When CaNbVO6 [Cm] is calculated with PBEsol (remark: doubtful: the cell and its end members may not have kept one structure), the enthalpy of mixing ΔH_mix from the C2/m end members CaV2O6 and CaNb2O6 is 15.53 meV/atom.